We ran HSE06 hybrid DFT on C₁₂H₈Ag₂FeN₈ (C2/c, monoclinic) and found that its computed least direct gap is 3.13 eV and its computed band gap with spin-orbit coupling is 3.09 eV.
We ran HSE06 hybrid DFT on Rb2SrThS4 (P2/m) and found that its computed least direct gap is 3.23 eV, its computed band gap with spin-orbit coupling is 3.20 eV and its computed least direct gap with spin-orbit coupling is 3.22 eV.